First-principles data

Compound  Symmetry  System  Method  Longest distance from Si to its first shell of neighbours [Å]  Strain normal to the (001) plane [%]
ScHfAu4Si2  Amm2  (001) plane strained biaxially by -0.8%  r2SCAN  2.979  0.778